Q: What does AFQMC on cohesion (with the RPA's size correction) give for tetragonal CsCu2P in I4_1/amd, #141?
A: The AFQMC cohesive energy is 3.107 eV/atom and the correlation fraction of the cohesive energy (E_coh^corr/E_coh) is 60 %.

Q: What does AFQMC on cohesion (with the RPA's size correction) give for orthorhombic Pb2ScSbO6 in Imm2, #44?
A: The AFQMC cohesive energy is 5.043 eV/atom and the correlation fraction of the cohesive energy (E_coh^corr/E_coh) is 48 %.

Task: estimate the AFQMC on cohesion (with the RPA's size correction) result for LiAlSi in F-43m.
Answer: AFQMC cohesive energy 3.57 eV/atom and correlation fraction of the cohesive energy (E_coh^corr/E_coh) 40 %

Q: What does AFQMC on cohesion (with the RPA's size correction) give for monoclinic AlNbO4 in C2/m?
A: The AFQMC cohesive energy is 6.66 eV/atom and the correlation fraction of the cohesive energy (E_coh^corr/E_coh) is 37 %.